Q: What does r2SCAN shifted to the HSE06 gap give for KTaP2O6(P2O7) in P212121?
A: The onset of direct absorption at 1 per μm is 5.50 eV, the calculated onset above band gap is 0.03 eV, the onset of direct absorption at 10 per μm is 5.56 eV, the direct absorption at 589 nm is 0.00 per μm and the efficiency of an ideal solar cell 0.5 μm thick by direct absorption is 0.0 %.

Q: What does r2SCAN+U shifted to the HSE06 gap give for BaFe4O11Ti2 in C2/c, No. 15?
A: The onset of direct absorption at 1 per μm is 3.26 eV, the calculated onset above band gap is 0.30 eV, the onset of direct absorption at 10 per μm is 3.53 eV, the direct absorption at 589 nm is 0.00 per μm and the efficiency of an ideal solar cell 0.5 μm thick by direct absorption is 2.7 %.

Q: What does r2SCAN shifted to the HSE06 gap+SOC give for K2NaNpO5 in Immm, No. 71?
A: The onset of direct absorption at 1 per μm is 2.91 eV, the calculated onset above band gap is 0.20 eV, the onset of direct absorption at 10 per μm is 4.21 eV, the direct absorption at 589 nm is 0.00 per μm and the efficiency of an ideal solar cell 0.5 μm thick by direct absorption is 5.2 %.

Q: What does r2SCAN shifted to the HSE06 gap+SOC give for Br6K3Rb2Tl in C2/m, No. 12?
A: The onset of direct absorption at 1 per μm is 4.44 eV, the calculated onset above band gap is 0.01 eV, the onset of direct absorption at 10 per μm is 4.69 eV, the direct absorption at 589 nm is 0.00 per μm and the efficiency of an ideal solar cell 0.5 μm thick by direct absorption is 0.0 %.

Q: What does r2SCAN+rVV10 shifted to the HSE06 gap give for K3NpS8Tm3 in R-3m, No. 166 (remark: 4f levels left out)?
A: The onset of direct absorption at 1 per μm is 3.19 eV, the calculated onset above band gap is 0.21 eV, the onset of direct absorption at 10 per μm is 4.06 eV, the direct absorption at 589 nm is 0.00 per μm and the efficiency of an ideal solar cell 0.5 μm thick by direct absorption is 1.3 %.

Task: estimate the r2SCAN shifted to the HSE06 gap result for F6IrTl3 in Immm, No. 71.
Answer: onset of direct absorption at 1 per μm 3.49 eV, calculated onset above band gap 0.15 eV, onset of direct absorption at 10 per μm 5.88 eV, direct absorption at 589 nm 0.00 per μm and efficiency of an ideal solar cell 0.5 μm thick by direct absorption 1.3 %

Q: What does r2SCAN+rVV10 shifted to the HSE06 gap give for C9H14Cl3HgN in Ama2, No. 40?
A: The onset of direct absorption at 1 per μm is 4.46 eV, the calculated onset above band gap is 0.07 eV, the onset of direct absorption at 10 per μm is 4.88 eV, the direct absorption at 589 nm is 0.00 per μm and the efficiency of an ideal solar cell 0.5 μm thick by direct absorption is 0.0 %.

Q: What does r2SCAN shifted to the HSE06 gap give for HgCd2NpO6 in R3?
A: The onset of direct absorption at 1 per μm is 3.41 eV, the calculated onset above band gap is 0.39 eV, the onset of direct absorption at 10 per μm is 3.76 eV, the direct absorption at 589 nm is 0.00 per μm and the efficiency of an ideal solar cell 0.5 μm thick by direct absorption is 1.7 %.